formula, symmetry, system, functional, remark, result
TiSnPtS6, R3, +2.4% (0001) biaxial strain, r2SCAN+D3(BJ), "doubtful: the cells may differ in a second way, such as a distortion that only some of them made, so their differences needn't come from the stated change", longest S–neighbour distance in the first coordination sphere 2.604 angstrom
CaNi6Ga4, P-6m2, -, r2SCAN meta-GGA, -, average partial charge on calcium by Bader partitioning 1.38 e; average partial charge on nickel by Bader partitioning -0.29 e; average partial charge on gallium by Bader partitioning 0.08 e
Sc2Ga3Al, P63/mmc, -, r2SCAN meta-GGA, -, average partial charge on scandium by Bader partitioning 1.37 e; average partial charge on gallium by Bader partitioning -1.08 e; average partial charge on aluminum by Bader partitioning 0.52 e
MnFe3, Pm-3m, -, r2SCAN+rVV10, -, net magnetic moment μ 3.03 μB per atom
"amorphous HfO2–Sc2O3–Y2O3 (61.1 mol% HfO2, 30.6 mol% Sc2O3, 8.3 mol% Y2O3)", -, -, r2SCAN+rVV10, a learned potential made the glass, average Born effective charge of Hf 4.92 e; average Born effective charge of O -2.47 e; average Born effective charge of Sc 3.75 e; average Born effective charge of Y 3.88 e
BaAuO2, C2/m, -, HSE06 hybrid DFT, -, mass density 8.440 g/cm^3; mean distance to the closest neighbouring atom 2.189 angstrom; lattice parameter along the a axis 7.312 angstrom; cell length b 10.19 angstrom; c-axis lattice parameter 3.871 angstrom; β (conventional cell) 90.24 deg
Mg6NiMnO8, P4/mmm, temperature: 600 K, r2SCAN+U, -, frequency at 50% cumulative lattice thermal conductivity 90 cm-1; frequency at 90% cumulative lattice thermal conductivity 301 cm-1
yttrium carbodiimide, R-3c, interstitial yttrium, r2SCAN with HSE06 band edges, -, "E_ZPL (electron capture, initial charge +2) 2.63 eV; Franck–Condon shift for electron capture at charge +2 1.52 eV; average phonon energy ⟨ħω⟩ for electron trapping at a defect of charge +2 28 meV; Huang–Rhys factor (lower bound) for electron capture in the +2 charge state 54.4; classical activation energy for non-radiative electron capture by a centre of charge +2 0.20 eV; luminescence band maximum for radiative capture of an electron by the defect with charge +2 1.11 eV"
LaRhIrAs2, P4/nmm, -, r2SCAN meta-GGA, -, density of electronic states at ε_F 0.54 per eV per atom
ordered Cs0.5Li0.5I, Cmc2_1, -, r2SCAN+rVV10, -, Li–I nearest-neighbor distance 2.72 angstrom; Cs–I nearest-neighbor distance 3.86 angstrom
Mg2Au5, C2/c, -, r2SCAN meta-GGA, -, CIE L* 91; color coordinate a* -1; b* (CIELAB color) 10; C*_ab 10
Tm(0001) covered by CoGa(111), -, -, r2SCAN+rVV10, -, work of separation per unit area 4.34 J m⁻²; shortest distance across the interface 2.41 angstrom; contact potential difference Φ(CoGa) − Φ(Tm) 1.10 eV
ordered Sc0.75In0.125Ga0.125N, R3m, -, GGA-PBEsol, without LO-TO splitting, highest phonon wavenumber at q = 0 (without LO–TO splitting) 647 cm-1
K2MnZr3S8, R3m, -, r2SCAN+rVV10, -, Θ_CW -43 K
Cu2InAlTe4, I-42m, Mg on Cu's site, HSE06 hybrid DFT, further charges may be stable, ε(0/+) − E_v 1.17 eV; E_c − ε(0/+) 0.02 eV
Ca2Zn17, R-3m, -, r2SCAN meta-GGA, -, Ca 3d partial density of states at the Fermi level per eV per Ca atom 0.68; Zn 3d partial density of states at the Fermi level per eV per Zn atom 0.008
Zr6Os7Al16, Fm-3m, 189Os Mössbauer spectrum, r2SCAN meta-GGA, -, mean IS (rel. to Ir-189 source) -0.49 mm/s
ordered In0.875Al0.125Sb, F-43m, -, r2SCAN with spin–orbit coupling, "The undoped crystal's own electrons and holes change the coefficient by 10 μV/K or more up to 10¹⁸ per cm³ at 300 K, up to 10¹⁹ at 600 K and up to 10¹⁹ at 900 K, and the second set's often at heavier doping and lower temperature too. Those values, of which some even have their sign reversed, hang on the gap, and on giving electrons and holes the same relaxation time. r2SCAN usually makes a gap too narrow. HSE06 gives these bands a gap of 0.38 eV", intrinsic thermopower at 300 K with a scattering rate proportional to the density of states -167 uV/K; intrinsic thermopower at 600 K with a scattering rate proportional to the density of states -76 uV/K; intrinsic thermopower at 900 K with a scattering rate proportional to the density of states -53 uV/K
LaY5Mg6, Cmmm, -, r2SCAN meta-GGA, -, mean Bader basin volume V_Bader of La 32.0 Å³; mean Bader basin volume V_Bader of Y 24.2 Å³; mean Bader basin volume V_Bader of Mg 31.2 Å³
cadmium sulphide, Pmmn, -, r2SCAN+rVV10, -, phonon contribution to the Helmholtz free energy (T = 50 K) 30 meV per atom; phonon contribution to the Helmholtz free energy (T = 100 K) 24 meV per atom; phonon contribution to the Helmholtz free energy (T = 200 K) 0.0 meV per atom; phonon contribution to the Helmholtz free energy (T = 298 K) -35 meV per atom; phonon contribution to the Helmholtz free energy (T = 600 K) -183 meV per atom; phonon contribution to the Helmholtz free energy (T = 1000 K) -438 meV per atom
huntite-type neodymium gallium borate, -, "dysprosium incorporated on the neodymium sublattice, growth conditions giving the lowest defect formation energy", r2SCAN with HSE06 band edges, further charges may be stable, formation energy (E_F = E_g/2) -0.02 eV
Nb2PdS6, C2/m, -, r2SCAN+rVV10, -, energy of exfoliation 22.7 meV Å⁻²; exfoliation energy 75 meV per atom; Fermi-level DOS of the isolated layer 0.15 per eV per atom; energy overlap between the valence and conduction bands of a single layer 0.31 eV; monolayer work function 5.78 eV
IrAsTe, P2_13, -, r2SCAN meta-GGA, signs depend on the cell's orientation, Pockels tensor component r41 (electronic part) 0.41 pm/V
Sc2PdAl4Ge2, I4/mmm, -, GGA-PBEsol, -, formation energy per atom -0.62 eV per atom
Sc5InAl2, I4/mcm, -, r2SCAN meta-GGA, -, formation energy per atom -0.39 eV per atom
CaAuAs, P-6m2, -, optPBE-vdW, -, lowest ω_opt(Γ) (< 0 if imaginary) -28.52 cm-1
Y2CoPdO6, P21/c, -, HSE06 hybrid DFT, -, electronic contribution to the dielectric constant 6.27; optical refractive index 2.50; optical anisotropy Δn 0.079; sub-bandgap reflectance 0.184; clamped-ion polarisability 17.4 Å³ per formula unit
LiBiAs2O7, C2, -, r2SCAN meta-GGA, -, ΔE_hull 44 meV per atom; crystal binding energy relative to isolated atoms 4.20 eV per atom; mass density 5.40 g/cm^3; ΔE_f with SOC -1.466 eV per atom
Na3Cd2OsO6, C2/m, -, HSE06 hybrid DFT, -, computed minimum vertical gap between the valence and conduction bands 2.58 eV
In3VO4, P63, -, r2SCAN+U, -, net magnetic moment μ 0.00 μB per atom
Y2Mg2Ru, I4/mmm, -, r2SCAN meta-GGA, -, plasma energy ħω_p along a 4.2 eV; ω_p (E ∥ c) 5.1 eV
YRh2In, Fm-3m, -, "Meep, on r2SCAN", -, wire-grid polarizer extinction ratio at 365 nm 28.2 dB; optical transmission through the wire-grid polarizer (WGP) at 365 nm 66 %